DFT results

According to r²SCAN, the radium iridium oxide Ra2IrO5 (Pnma, orthorhombic) has a shear modulus of 45 GPa and a Young's modulus of 114 GPa.
At the r²SCAN+U level, Ba4Bi3FeO12 (Im-3m) shows a shear modulus of 72.9 GPa, a Young's modulus of 184 GPa, a Poisson ratio of 0.26, a density of 7.67 g/cm³, a hydrostatic bulk modulus of 129 GPa and a universal anisotropy index of 0.01.
At the r²SCAN level, Hf2Ti3Ge4 (P21/c) shows a shear modulus of 93 GPa and a Young's modulus of 229 GPa.
At the r²SCAN level, intermetallic La3RhPt2Sn3 (P-62m, hexagonal) shows a shear modulus of 47.4 GPa, a Young's modulus of 123 GPa, a Poisson ratio of 0.30, a density of 9.89 g/cm³, a hydrostatic bulk modulus of 101 GPa and a universal anisotropy index of 0.09.
According to r²SCAN, PtZn2Al (P63/mmc) has a shear modulus of 54.2 GPa, a Young's modulus of 144 GPa, a Poisson ratio of 0.32, a density of 9.48 g/cm³, a hydrostatic bulk modulus of 136 GPa and a universal anisotropy index of 0.25.
According to r²SCAN, intermetallic Y2MgPt4Ga3 (P-4m2, tetragonal) has a shear modulus of 38.8 GPa, a Young's modulus of 106 GPa, a Poisson ratio of 0.37, a density of 10.7 g/cm³, a hydrostatic bulk modulus of 132 GPa and a universal anisotropy index of 1.1.
According to r²SCAN, intermetallic Zr5IrCu4 (P4/mmm, tetragonal) has a shear modulus of 37.6 GPa, a Young's modulus of 103 GPa, a Poisson ratio of 0.37, a density of 8.59 g/cm³, a hydrostatic bulk modulus of 137 GPa and a universal anisotropy index of 0.87.
In experiments on HgIn2Se4 (I-4), the density is 6.3 g/cm³ (defect chalcopyrite). At the r²SCAN+rVV10 level, defect chalcopyrite HgIn2Se4 shows a shear modulus of 15.9 GPa, a Young's modulus of 41.2 GPa, a Poisson ratio of 0.30, a density of 6.20 g/cm³, a hydrostatic bulk modulus of 33.8 GPa and a universal anisotropy index of 1.3.